First-principles data

We ran r2SCAN on RhGa6 (space group C2/c) and found that its free-carrier plasma energy without interband screening is 5.05 eV, its minimum unscreened plasma energy over polarizations is 4.34 eV, its lowest plasmon energy is 14.92 eV, its −ε_1/ε_2 at 633 nm is 0.29, its solar absorptance of an opaque sample is 30 % and its visible light transmittance of a 10 nm film is 12 %.
We ran r2SCAN on Ge6 Mg1 Rh4 (space group I-42m, tetragonal) and found that its free-carrier plasma energy without interband screening is 2.96 eV, its minimum unscreened plasma energy over polarizations is 1.80 eV, its lowest plasmon energy is 18.98 eV, its solar absorptance of an opaque sample is 52 %, its visible light transmittance of a 10 nm film is 23 % and its spectral extent of optical hyperbolicity is 0.00 eV.